First-principles data

1. Ag5InSn2 intermetallic [I4/mmm, no. 139]: DFT-r2SCAN interband ε2 (0.5 eV) 112, interband ε2 (0.75 eV) 45, interband ε2 (1 eV) 33, interband ε2 (1.25 eV) 36, interband ε2 (1.5 eV) 25, interband ε2 (2 eV) 15
2. Pd2Se3 [R-3c], Te substituting for Se, 1 in 24: DFT-r2SCAN substitution energy 0.10 eV